Calculated properties

1. Ta2N3 (P-4m2), wavelength: 633, thickness: 10: DFT-PBEsol smallest principal plasma frequency ħω_p 2.12 eV, optical transmission window width above the lowest-energy plasmon 0.02 eV, reflectance (633 nm) 32 %, Q_LSP (−ε′/ε″) at 633 nm 0.00, CIELAB L* 65, a* (+ red, − green) -1
2. BaMg3Te (P-6m2), wavelength: 532, thickness: 10: DFT-PBEsol smallest principal plasma frequency ħω_p 1.77 eV, reflectance (532 nm) 47 %, Q_LSP (−ε′/ε″) at 532 nm 0.14, CIELAB L* 75, a* (+ red, − green) 6, colour coordinate b* -1
3. zinc carbide (P-3m1), wavelength: 633, thickness: 10: DFT-r2SCAN smallest principal plasma frequency ħω_p 0.33 eV, reflectance (633 nm) 37 %, Q_LSP (−ε′/ε″) at 633 nm 0.00, CIELAB L* 60, a* (+ red, − green) 17, colour coordinate b* -9
4. ThGa2C2 (P-3m1): DFT-r2SCAN smallest principal plasma frequency ħω_p 2.08 eV, integrated solar absorptance A_sol of an optically flat surface 52 %, Q_LSP (−ε′/ε″) at 633 nm 0.00, reflectance (633 nm) 43 %, visible light transmittance of a film 10 nm thick 22 %
5. CaAc2Te7 (Cmmm): r2SCAN+rVV10 smallest principal plasma frequency ħω_p 0.45 eV, integrated solar absorptance A_sol of an optically flat surface 46 %, Q_LSP (−ε′/ε″) at 555 nm 0.68, reflectance (555 nm) 62 %, polarised reflectance contrast ΔR at 555 nm 59 points
6. NaSc4Se5 (R-3m): r2SCAN+rVV10 smallest principal plasma frequency ħω_p 0.77 eV, integrated solar absorptance A_sol of an optically flat surface 53 %, Q_LSP (−ε′/ε″) at 633 nm 0.00, reflectance (633 nm) 12 %, visible light transmittance of a film 200 nm thick 12 %, polarised reflectance contrast ΔR at 633 nm 1 points
7. Tl2Te3Br (Cmcm): r2SCAN+rVV10 smallest principal plasma frequency ħω_p 0.03 eV, integrated solar absorptance A_sol of an optically flat surface 36 %, Q_LSP (−ε′/ε″) at 633 nm 3.33, reflectance (633 nm) 70 %, polarised reflectance contrast ΔR at 633 nm 66 points
8. CaPdCuGe2 (I-4m2), wavelength: 633, thickness: 10: DFT-PBEsol smallest principal plasma frequency ħω_p 5.30 eV, ratio of the second-largest to the largest principal plasma energy 0.82, reflectance (633 nm) 55 %, Q_LSP (−ε′/ε″) at 633 nm 0.50, CIELAB L* 70, a* (+ red, − green) 13
9. BaCu2P2 (I4/mmm), wavelength: 800, thickness: 10: DFT-PBEsol smallest principal plasma frequency ħω_p 3.87 eV, ratio of the second-largest to the largest principal plasma energy 1, optical transmission window width above the lowest-energy plasmon 0.00 eV, reflectance (800 nm) 60 %, Q_LSP (−ε′/ε″) at 800 nm 1.35, CIELAB L* 60
10. klockmannite cupric selenide (P63/mmc): r2SCAN+rVV10 smallest principal plasma frequency ħω_p 1.50 eV, integrated solar absorptance A_sol of an optically flat surface 59 %, Q_LSP (−ε′/ε″) at 633 nm 0.00, reflectance (633 nm) 27 %, visible light transmittance of a film 10 nm thick 44 %, polarised reflectance contrast ΔR at 633 nm 25 points
11. CsOs2B2 (I4/mmm), wavelength: 633, thickness: 10: DFT-r2SCAN smallest principal plasma frequency ħω_p 0.24 eV, ratio of the second-largest to the largest principal plasma energy 1, optical transmission window width above the lowest-energy plasmon 0.00 eV, reflectance (633 nm) 25 %, Q_LSP (−ε′/ε″) at 633 nm 0.00, CIELAB L* 60
12. LiInI (P-1), wavelength: 570, thickness: 10: r2SCAN+rVV10 smallest principal plasma frequency ħω_p 0.07 eV, optical transmission window width above the lowest-energy plasmon 0.00 eV, reflectance (570 nm) 50 %, Q_LSP (−ε′/ε″) at 570 nm 0.13, CIELAB L* 78, a* (+ red, − green) -3
13. BaMgGeBi (I4/mmm): r2SCAN+rVV10 smallest principal plasma frequency ħω_p 1.08 eV, integrated solar absorptance A_sol of an optically flat surface 43 %, Q_LSP (−ε′/ε″) at 555 nm 0.00, reflectance (555 nm) 23 %, polarised reflectance contrast ΔR at 555 nm 22 points
14. NaAl5Ge (P4/nmm), wavelength: 633, thickness: 10: r2SCAN+rVV10 smallest principal plasma frequency ħω_p 1.00 eV, ratio of the second-largest to the largest principal plasma energy 1, reflectance (633 nm) 67 %, Q_LSP (−ε′/ε″) at 633 nm 0.00, CIELAB L* 88, a* (+ red, − green) -1
15. NbSbSeS (P3m1), wavelength: 633, thickness: 10: DFT-r2SCAN smallest principal plasma frequency ħω_p 0.97 eV, reflectance (633 nm) 53 %, Q_LSP (−ε′/ε″) at 633 nm 0.10, CIELAB L* 74, a* (+ red, − green) 4, colour coordinate b* 2
16. Nb3N4 (Pm-3m): DFT-r2SCAN smallest principal plasma frequency ħω_p 7.07 eV, integrated solar absorptance A_sol of an optically flat surface 37 %, visible light transmittance of a film 200 nm thick 0.0 %